Fe3Co3Si2 (R3m); r2SCAN meta-GGA; ΔEf -0.4 eV per atom